Computed values

| formula | functional | remark | result |
|---|---|---|---|
| cubic SrTiO3(110) with an orthorhombic Bi2SiO5(110) overlayer | r2SCAN+rVV10 with HSE06 band edges | - | barrier height for holes going from Bi2SiO5 to SrTiO3 0.0690 eV |
| cubic CaO(100) with a tetragonal CaMoO4(001) overlayer | r2SCAN+rVV10 with HSE06 band edges | - | barrier height for holes going from CaMoO4 to CaO -2.27 eV; barrier height for electrons going from CaO to CaMoO4 -2.76 eV |
| Pm-3m SrZrO3(100) on P41212 TeO2(101) | r2SCAN+rVV10 with HSE06 band edges | - | barrier height for holes going from SrZrO3 to TeO2 0.05 eV; barrier height for electrons going from TeO2 to SrZrO3 0.78 eV |
| cubic CsF(110) with a cubic AlSb(110) overlayer, lattice match 4 | r2SCAN+rVV10 with HSE06 band edges | - | barrier height for holes going from AlSb to CsF 3.99 eV; barrier height for electrons going from CsF to AlSb -1.80 eV |
| tetragonal CuInS2(101) with a tetragonal Sr2TiO4(110) overlayer | r2SCAN+rVV10 with HSE06 band edges | - | barrier height for holes going from Sr2TiO4 to CuInS2 -2.18 eV; barrier height for electrons going from CuInS2 to Sr2TiO4 0.167 eV |
| tetragonal AgYTe2(001) with a cubic Ho2O3(100) overlayer | r2SCAN+rVV10 with HSE06 band edges | 4f levels left out | barrier height for holes going from Ho2O3 to AgYTe2 -2.87 eV; barrier height for electrons going from AgYTe2 to Ho2O3 1.23 eV |
| cubic MgSe(100) with a monoclinic Ga2O3(100) overlayer | r2SCAN+rVV10 with HSE06 band edges | - | barrier height for holes going from Ga2O3 to MgSe -2.62 eV; barrier height for electrons going from MgSe to Ga2O3 -0.99 eV |
| cubic MgS(100) with a cubic MgRh2O4(100) overlayer | r2SCAN+rVV10 with HSE06 band edges | - | barrier height for holes going from MgRh2O4 to MgS 0.161 eV; barrier height for electrons going from MgS to MgRh2O4 -0.556 eV |
| orthorhombic CaPtO3(110) with a cubic CdSe(110) overlayer | r2SCAN+rVV10 with HSE06 band edges | - | barrier height for holes going from CdSe to CaPtO3 -0.372 eV; barrier height for electrons going from CaPtO3 to CdSe -2.09 eV |
| rhombohedral CaSnF6(01-12) with a cubic Na2Te(111) overlayer | r2SCAN+rVV10 with HSE06 band edges | - | barrier height for holes going from Na2Te to CaSnF6 6.59 eV; barrier height for electrons going from CaSnF6 to Na2Te 1.33 eV |
| orthorhombic CaSc2O4(001) with a cubic CdTe(100) overlayer, lattice match 2 | r2SCAN+rVV10 with HSE06 band edges | - | barrier height for holes going from CdTe to CaSc2O4 1.96 eV; barrier height for electrons going from CaSc2O4 to CdTe -1.94 eV |
| tetragonal BaTiO3(100) with a tetragonal Cu2HgSiTe4(001) overlayer | r2SCAN+rVV10 with HSE06 band edges | - | barrier height for holes going from Cu2HgSiTe4 to BaTiO3 2.85 eV; barrier height for electrons going from BaTiO3 to Cu2HgSiTe4 0.257 eV |